DFT results

| crystal | symmetry | case | functional | remark | result | experiment |
|---|---|---|---|---|---|---|
| ScRbH<sub>2</sub>O | P4/mmm | - | r2SCAN | - | calculated minimum direct band gap 2.12 eV | - |
| rutile tin(IV) oxide | P4<sub>2</sub>/mnm | - | LDA | - | directionally averaged hole effective mass (harmonic mean) 1.389 mₑ | - |
| KGaI2Br2 | Cc | - | r²SCAN+rVV10 | - | total magnetic moment per atom 0.00 μB/atom | - |
| In<sub>2</sub>ZnBr<sub>4</sub> | P2<sub>1</sub> | - | r²SCAN+rVV10 | - | shear elastic modulus 5 GPa; modulus of elasticity in tension 15 GPa | - |
| ZrRb<sub>2</sub>S<sub>3</sub> | Cmcm | - | PBE | - | calculated density 3.11 g/cm3; E<sub>hull</sub> (compound itself excluded from the hull) -140 meV atom⁻¹; E<sub>coh</sub> 4.33 eV atom⁻¹ | - |
| ScAlGaN3 | P3m1 | - | PBEsol | - | calculated E<sub>g</sub> (direct) 1.955 eV | - |
| indium monochloride (InCl) | Fm-3m | - | HSE06 | - | calculated minimum direct band gap 1.85 eV | - |
| U<sub>9</sub>N<sub>8</sub> | C2/m | - | r2SCAN | - | formation energy from the elements -1.38 eV atom⁻¹ | - |
| carbon (C) | Fd-3m | ε<sub>biax</sub> = +2% in the (001) plane | PBEsol | - | low-frequency dielectric constant 5.9 | C (diamond, Fd-3m): static permittivity = 5.5 (undoped) |
| ZnIr | P-6m2 | - | r2SCAN | - | calculated band gap E<sub>g</sub> 0.00 eV | - |
| ZrGeP<sub>4</sub> | I4/mcm | - | r²SCAN+rVV10 | - | calculated band gap E<sub>g</sub> 0.00 eV | - |
| RhFeGe | Pnma | - | PBE | - | largest atomic magnetic moment 2.54 Bohr magnetons; net magnetization 0.00 T; spin polarization ratio at the Fermi energy (absolute value) 0.0 %; min(E<sub>non</sub>-FM) − E<sub>FM</sub> -2 meV per magnetic atom | - |
| B4 zinc monoxide | - | at 4 GPa | r2SCAN | - | calculated E<sub>g</sub> (direct) 1.273 eV | ZnO (P63mc) at ambient pressure: band gap = 3.34 eV |
| Cu<sub>2</sub>OSe | C2 | - | PBEsol | - | atomic volume 14.7 A^3/atom | - |
| AlNa<sub>3</sub>P<sub>2</sub> | Ibam | - | r2SCAN | without LO-TO splitting | highest Γ-point phonon frequency 409 cm^-1 | - |
| LaSnSbO6 | P6_322, hexagonal | - | r2SCAN | - | atomic volume 14.3 A^3/atom | - |
| zirconium silicon sulfide (ZrSiS) | P4/nmm | - | r²SCAN+rVV10 | - | calculated density 4.94 g/cm3; E<sub>hull</sub> (compound itself excluded from the hull) -118 meV atom⁻¹; E<sub>coh</sub> 6.02 eV atom⁻¹; D(E<sub>F</sub>) 0.12 per eV per atom | density = 4.96 g/cm³ (tetragonal, calculated from X-ray cell) |
| Pd<sub>3</sub>CaB | Pm-3m | - | r2SCAN | - | calculated density 7.88 g/cm3; E<sub>coh</sub> 4.67 eV atom⁻¹; D(E<sub>F</sub>) 0.777 per eV per atom | - |
| YS<sub>2</sub>F | Cmmm | - | r²SCAN+rVV10 | - | atomic volume 23.3 A^3/atom | - |
| Mg2CdO3 | P-3m1 | on the lattice of Mg2ZnO3 | PBEsol | - | directionally averaged hole effective mass (harmonic mean) 1.440 mₑ | - |
| Ta<sub>2</sub>SrNa<sub>2</sub>O<sub>7</sub> | I4/mmm | - | r2SCAN | - | calculated density 6.31 g/cm3; E<sub>coh</sub> 6.27 eV atom⁻¹ | - |
| CsCu6Ge2 | P4/mmm | - | the learned potential PET-MAD, at its own relaxed structure and not DFT's | - | MLIP-relaxed volume 18.82 A^3/atom; ML-potential energy of formation for structures optimised with the same potential 0.050 eV atom⁻¹; MLIP energy above competing phases (MLIP-relaxed structures) 131 meV atom⁻¹ | - |
| GaAl2As3 | I-4m2 | - | GFN1-xTB (tight binding) | - | atomic volume 22.4 A^3/atom | - |
| dipotassium monoxide (K<sub>2</sub>O) | Pnma | - | r2SCAN | - | calculated E<sub>P</sub> at the smallest direct gap 0.00 eV | - |
| ScB<sub>3</sub>N<sub>4</sub> | P-43m | - | PET-OMAD-S (machine-learned potential) | - | atomic volume 7.7 A^3/atom | - |
| chromium phosphorus tetrasulfide (CrPS<sub>4</sub>) | C2/m | 2D sheet, 2-layer | rev-vdW-DF2 | - | cleavage energy 0.32 J/m2 | - |
| InPd<sub>4</sub>LiGe | P4/mmm | - | r2SCAN | - | intrinsic resistivity at 300 K 7.2 micro-ohm cm | - |
| AgNiSn2 | P-3m1 | - | MACE-MPA-0 (machine-learned potential) | - | lowest ω<sub>opt</sub>(Γ) (< 0 if imaginary) 86.63 cm^-1 | - |
| AgAlGe2O6 | R-3 | - | SevenNet-0 (machine-learned potential) | - | formation energy from the elements -1.72 eV atom⁻¹ | - |
| ordered Ge<sub>0.5</sub>Si<sub>0.5</sub>C | P-4m2 | - | PBEsol | - | cell length a 3.165 angstrom; lattice parameter c 4.466 angstrom; calculated density 4.629 g/cm3; ⟨d<sub>NN</sub>⟩ 1.919 angstrom | - |
| Mo<sub>2</sub>ZnLi<sub>2</sub>N<sub>4</sub> | P3m1 | - | r2SCAN | - | atomic volume 9.6 A^3/atom | - |
| Mg2Cd | Cmcm | - | PBE | - | atomic volume 21.7 A^3/atom | - |